Pt9Ga3B4 (space group P-62c) by r²SCAN → color coordinate L* 76, a* value -3, CIE 1976 b* coordinate 2, CIELAB chroma C* 4
Ge6Mn6Nd (space group No. 191) by r²SCAN → 4p-projected electron count per Ge site in the occupied bands 2.9, centre of gravity of the occupied Ge 4p states with respect to the Fermi energy -3.41 eV